Computed values

Q: What does r2SCAN give for VNi2Si3 in Fmmm (remark: another spin order may be lower)?
A: The total spin moment is 1.0 μB per formula unit.

Q: What does PBE+U give for Cr₅Sr₆O₁₅ in C2 (remark: another spin order may be lower)?
A: The total spin moment is 12.01 μB per formula unit.

Q: What does r2SCAN give for cubic stannous tungstate?
A: The total spin moment is 0.00 μB per formula unit.

Task: estimate the PBE result for spherocobaltite (cobalt(II) carbonate) (remark: not the ground state).
Answer: total spin moment 3.0 μB per formula unit

Task: estimate the GAM result for InCoMn₂ in F4̄3m (remark: another spin order may be lower).
Answer: total spin moment 0.55 μB per formula unit

Q: What does r2SCAN+rVV10 give for Ni₃SrO₆ in R3?
A: The total spin moment is 0.00 μB per formula unit.

Q: What does r2SCAN+rVV10 give for NbCsOBr₄ in C2?
A: The total spin moment is 0.00 μB per formula unit.

Task: estimate the r2SCAN+rVV10 result for barium disilicide (BaSi₂) in P6/mmm.
Answer: total spin moment 0.00 μB per formula unit

Q: What does PBEsol give for Al₄Co₈Nb₃Ti in Pm3̄m (remark: another spin order may be lower)?
A: The total spin moment is 6.97 μB per formula unit.

Task: estimate the PBE result for L12 NiFe₃ in Pm3̄m.
Answer: total spin moment 6.40 μB per formula unit

Task: estimate the r2SCAN result for Th2HfO6 in P-3m1.
Answer: total spin moment 0.00 μB per formula unit

Task: estimate the r2SCAN result for Nb₄TaTe₄ in I4/m.
Answer: total spin moment 0.00 μB per formula unit

Task: estimate the rev-vdW-DF2 result for Th₂SI₂ in R3̄m.
Answer: total spin moment 0.00 μB per formula unit

Task: estimate the r2SCAN+rVV10 result for nitronium nitrate (nitrogen pentoxide).
Answer: total spin moment 0.00 μB per formula unit

Task: estimate the r2SCAN+U result for UCs₃Cl₆ in P2₁/c.
Answer: total spin moment 3.0 μB per formula unit

Task: estimate the HSE06 result for CoW₃ in Pm3̄n (remark: another spin order may be lower).
Answer: total spin moment 2.74 μB per formula unit